Computed values

Ti2Nb3Co5 in P4/mmm, on the lattice of Ti2Nb3Ru5 by r2SCAN => net spin moment 0.77 μB/atom
ZrTaW2C4 in C2/m, at 1.5 GPa by optB88-vdW => theoretical VBM–CBM gap 0.00 eV